Simulation summary

We ran r²SCAN on CuBe2Al4 (Cmcm, no. 63) and found that its magnetic moment is 0.00 μB per atom.
We ran r²SCAN on the (11-26) surface of CrTi3S6 (R-3, no. 148) (3 S termination above CrTi3) and found that its moment within spheres of topmost atoms (Cr) is 3.46 μB.
When SrLaMnSbO6 (Pc, no. 7) is calculated with HSE06, the calculated band gap is 3.01 eV.
When a neutral Te monovacancy (V_Te) (site 3 of 5) in Mg2Cd4SeTe5 (Pmm2, no. 25) (24-atom supercell, elemental reference states) is calculated with PET-OMat-S (machine-learned potential), the formation energy is 2.18 eV.
When an O monovacancy (v_O) in pucherite (BiVO4) (8d site (0.15, 0.31, 0.04), growth conditions most favorable to the defect) is calculated with r2SCAN with HSE06 band edges (remark: further charges may be stable), the formation energy with Fermi level in mid gap is -0.63 eV.
When BaSn2 (I41/amd) is calculated with r²SCAN, the mean interband ε2 from 800 to 2500 nm is 29.
We ran r²SCAN on CaCuSeF (P4/nmm, no. 129) and found that its rms displacement at 298 K (Ca, c) is 0.101 Å, its rms displacement at 298 K (Ca, perpendicular to c) is 0.090 Å, its rms displacement at 298 K (Cu, c) is 0.132 Å, its rms displacement at 298 K (Cu, perpendicular to c) is 0.143 Å, its rms displacement at 298 K (Se, c) is 0.096 Å and its rms displacement at 298 K (Se, perpendicular to c) is 0.093 Å.
When InVSbF6 (P3, no. 143) is calculated with r2SCAN+U+rVV10, the exfoliation energy is 14.7 meV/Å², the exfoliation energy is 48 meV/atom, the exfoliation energy without relaxing the layer is 25.5 meV/Å², the layer step in vacuum level is 1.19 eV and the layer net moment is 3 μB per formula unit.
We ran LDA on a Bi dopant on a Sb site (Bi_Sb) in tetradymite-type Sb2SeTe2 (substitution level 1/14) and found that its calculated gap between filled and empty levels is 0.030 eV.
We ran HSE06 on C on N's site in MgSnN2 (I-42d) and found that its transition level above valence band (+1/0) is 0.44 eV, its transition level below conduction band (+1/0) is 1.74 eV, its transition level above valence band (0/-1) is 1.70 eV and its transition level below conduction band (0/-1) is 0.48 eV.
When C8H6N2O2S4 (P-1, no. 2) is calculated with HSE06+D3, the calculated band gap is 1.99 eV.
When Cs3CrF7 (Pbam, no. 55) is calculated with r2SCAN+U, the shear modulus is 9.3 GPa, the Young's modulus is 24.8 GPa, the Poisson ratio is 0.34, the density is 4.44 g/cm³, the hydrostatic bulk modulus is 25.9 GPa and the universal anisotropy index is 1.9.
We ran r²SCAN on Sc2InN3 (Amm2, no. 38) and found that its volume is 12.8 Å³ per atom.
When CaZn(AsO4)(OH) (P212121) is calculated with r²SCAN (remark: signs depend on the cell's orientation), the piezoelectric strain coefficient (d14) is -2.9 pC/N, the piezoelectric strain coefficient (d25) is -0.5 pC/N and the piezoelectric strain coefficient (d36) is -2.3 pC/N.
We ran r²SCAN on the (1 0 0) surface of Hf5ZnSnSb2 (Cmcm, no. 63) and found that its work function is 4.19 eV.
When Zr6Zn6N (Fd-3m) is calculated with r²SCAN, the elastic constant (C11) is 202 GPa, the elastic constant (C12) is 81.9 GPa and the elastic constant (C44) is 68.7 GPa.
When CsRbCdPb (Ama2, no. 40) is calculated with HSE06, the calculated band gap is 0.46 eV.
When Rh2ZnIn2 (Immm) is calculated with r²SCAN, the mean Bader charge (Rh) is -0.78 e, the mean Bader charge (Zn) is 0.34 e and the mean Bader charge (In) is 0.61 e.
When BaSrScNbO6 (Cm, no. 8) (+1% (001) biaxial strain, out-of-plane dimension fixed) is calculated with PBEsol, the calculated smallest direct gap is 2.909 eV.
When RbZn2In2F7 (R32, no. 155) is calculated with r²SCAN, the energy above hull is 107 meV/atom, the cohesive energy is 3.57 eV/atom and the density is 4.07 g/cm³.
When Na2Bi4O7 (C2/c, no. 15) is calculated with r2SCAN+rVV10, the shear modulus is 12 GPa and the Young's modulus is 30 GPa.
When Al2SSe2 (Cc) is calculated with PET-OMat-S (machine-learned potential), the bulk modulus is 26 GPa.
When Ag2ZnGeTe4 (I-4, no. 82) is calculated with LDA, the calculated widest gap near the Fermi level is 0.418 eV and the calculated gap between filled and empty levels is 0.067 eV.
When CaPtGe (Pnma, no. 62) is calculated with r²SCAN, the mean Bader basin volume (Ca) is 12.9 Å³, the mean Bader basin volume (Pt) is 26.9 Å³ and the mean Bader basin volume (Ge) is 19.0 Å³.
When Na2AgF6 (P21/c, no. 14) is calculated with r²SCAN, the elastic constant (C44) is 15.1 GPa, the elastic constant (C55) is 15.0 GPa, the elastic constant (C66) is 13.0 GPa, the elastic constant (C15) is -0.6 GPa, the elastic constant (C25) is 0.5 GPa and the elastic constant (C35) is 3.1 GPa.
We ran HSE06 on Li2Cd2PAs (R3m) (remark: doubtful: it includes the strain energy of another functional's geometry) and found that its formation energy is -0.55 eV per atom.
We ran r²SCAN on SrPd4Si2 (P42/mnm, no. 136) and found that its plasma frequency is 4.28 eV, its rms Fermi velocity is 4.70 ×10⁵ m/s, its resistivity times mean free path is 14.0 ×10⁻¹⁶ Ω m², its lowest plasma frequency is 3.77 eV, its highest plasma frequency is 5.16 eV and its resistivity times mean free path along best axis is 11.9 ×10⁻¹⁶ Ω m².
When Ba2Sr4N3H3 (C2/m, no. 12) is calculated with HSE03, the volume is 20.7 Å³ per atom.
We ran r²SCAN on Y2Mg3Co2 (Cmmm, no. 65) and found that its log moment slope with log volume is 0.87 and its hydrostatic bulk modulus is 50.9 GPa.
When an interstitial H atom (H_i) in AgCoO2 (P63/mmc, no. 194) is calculated with r2SCAN with HSE06 band edges (remark: further charges may be stable), the unpaired electrons (charge +1) is 0.00 and the unpaired electrons (charge 0) is 1.
We ran r2SCAN+U on Ni4TaNb3Sb4O24 (P1, no. 1) (remark: the magnetic order is undecided) and found that its largest atomic moment is 1.70 μB, its magnetisation is 0.00 T and its lead of parallel spins over the best other order is 0.0 meV per magnetic atom.
When SrP (P-62m, no. 189) is calculated with an optimally tuned hybrid (PBE-based), the tuned share of exact exchange at short range is 28.4 % and the spread of the Wannier function that it's tuned on is 5.68 Å².